Simulation summary

At the HSE06 hybrid DFT level, a carbon atom occupying an oxygen lattice site (C_O) in Cd₃(AsO₄)₂ (cadmium orthoarsenate) in P2₁/c, monoclinic (4e site (0.12, 0.56, 0.11)) (remark: further charges may be stable) shows a (2+/4+) CTL above the VBM of 1.93 eV, a (2+/4+) CTL below the CBM of 1.58 eV, a (+/2+) CTL above the VBM of 2.90 eV, a (+/2+) CTL below the CBM of 0.60 eV, a (0/+) CTL above the VBM of 3.06 eV and a (0/+) CTL below the CBM of 0.45 eV. According to r2SCAN meta-GGA, the zinc gallium aluminum oxide Zn₂Ga₃AlO₈ in R3̄m, rhombohedral (biaxially strained by +3% in the (0001) plane) has an average of the two in-plane principal stresses (tension taken as positive) of 11.31 GPa. According to r2SCAN+SOC, SnZnAsP in Cc, monoclinic (remark: The undoped crystal's own electrons and holes change the coefficient by 10 μV/K or more up to 10¹⁸ per cm³ at 900 K, and the second set's often at heavier doping and lower temperature too. Those values hang on the gap, and on giving electrons and holes the same relaxation time. r2SCAN usually makes a gap too narrow. HSE06 gives these bands a gap of 1.14 eV) has an intrinsic electrical conductivity in the most conductive direction divided by the relaxation time at 600 K of 0.0032 ×10¹⁸ per Ω m s, an intrinsic electrical conductivity in the most conductive direction divided by the relaxation time at 900 K of 0.062 ×10¹⁸ per Ω m s, a σ2/τ (undoped, 600 K) of 0.0027 ×10¹⁸ per Ω m s, a σ2/τ (undoped, 900 K) of 0.054 ×10¹⁸ per Ω m s, an intrinsic conductivity per relaxation time σ/τ at 600 K along the least conductive axis of 0.0024 ×10¹⁸ per Ω m s and an intrinsic conductivity per relaxation time σ/τ at 900 K along the least conductive axis of 0.047 ×10¹⁸ per Ω m s. At the r2SCAN+rVV10 level, a germanium atom occupying an indium lattice site (Ge_In) in intermetallic Mg₃In in P6₃/mmc, hexagonal (on 1 of 12 sublattice sites) (remark: doubtful) shows a substitutional energy of 0.21 eV.